We ran r²SCAN on NbMnRuSi in F-43m and found that its imaginary part of the interband dielectric function at 3 eV is 27 and its imaginary part of the interband dielectric function at 5 eV is 17.